At the r2SCAN level, TlRhS2O8 [C2/m] shows a volume per atom of 14.1 Å³/atom.